First-principles data

Crystal  Space group  Functional  Result
NiMn$_4$Zr$_5$  #123  r²SCAN  N(E$_F$) 0.70 per eV per atom
FeCu$_2$F$_6$  #14  r²SCAN+U  m$_e$* 37.00 m₀